DFT results

## Ba2Y3Se6 [C2/m]
r2SCAN+rVV10 results
elastic constant (C44): 36.0 GPa
elastic constant (C55): 36.2 GPa
elastic constant (C66): 29.8 GPa
elastic constant (C15): -15.2 GPa
elastic constant (C25): 14.5 GPa
elastic constant (C35): -0.2 GPa

## MgIrPdZn [Pmmm]
r2SCAN results
elastic constant (C11): 220 GPa
elastic constant (C12): 142 GPa
elastic constant (C13): 124 GPa
elastic constant (C22): 275 GPa
elastic constant (C23): 85.3 GPa
elastic constant (C33): 268 GPa

## TiAu [P4/mmm]
r2SCAN results
elastic constant (C11): 218 GPa
elastic constant (C12): 88.4 GPa
elastic constant (C13): 134 GPa
elastic constant (C33): 217 GPa
elastic constant (C44): 87.4 GPa
elastic constant (C66): 38.7 GPa

## Ca2La2MgTi3O12 [P1]
r2SCAN results
elastic constant (C45): -1.0 GPa
elastic constant (C46): -1.2 GPa
elastic constant (C56): -1.6 GPa

## Ca5Al2P6 [Pbam]
r2SCAN results
elastic constant (C11): 138 GPa
elastic constant (C12): 21.9 GPa
elastic constant (C13): 27.7 GPa
elastic constant (C22): 118 GPa
elastic constant (C23): 38.7 GPa
elastic constant (C33): 135 GPa

## CrB6H16 [P-1]
r2SCAN+rVV10 results
elastic constant (C24): 1.6 GPa
elastic constant (C25): -0.1 GPa
elastic constant (C26): -0.8 GPa
elastic constant (C34): -1.1 GPa
elastic constant (C35): 3.1 GPa
elastic constant (C36): 0.3 GPa

## Ba2AuAl2 [C2/c]
r2SCAN results
elastic constant (C46): 1.3 GPa

## C6H8Cl2N4S2 [P21/c]
r2SCAN+rVV10 results
elastic constant (C44): 7.1 GPa
elastic constant (C55): 15.8 GPa
elastic constant (C66): 10.2 GPa
elastic constant (C15): -8.1 GPa
elastic constant (C25): -1.7 GPa
elastic constant (C35): -8.8 GPa

## MnCrSe4 [P2/m]
r2SCAN+rVV10 results
elastic constant (C11): 46.6 GPa
elastic constant (C12): 28.6 GPa
elastic constant (C13): 28.8 GPa
elastic constant (C22): 105 GPa
elastic constant (C23): 31.3 GPa
elastic constant (C33): 107 GPa

## Sc7Te [Cmcm]
r2SCAN results
elastic constant (C44): 38.5 GPa
elastic constant (C55): 51.6 GPa
elastic constant (C66): 38.5 GPa

## Ag4Au3In2 [C2/m]
r2SCAN results
elastic constant (C11): 123 GPa
elastic constant (C12): 97.4 GPa
elastic constant (C13): 85.5 GPa
elastic constant (C22): 126 GPa
elastic constant (C23): 108 GPa
elastic constant (C33): 139 GPa

## MnSbSe4 [C2/m]
r2SCAN+rVV10 results
elastic constant (C44): 39.4 GPa
elastic constant (C55): 12.9 GPa
elastic constant (C66): 8.6 GPa
elastic constant (C15): -1.0 GPa
elastic constant (C25): -0.2 GPa
elastic constant (C35): -13.3 GPa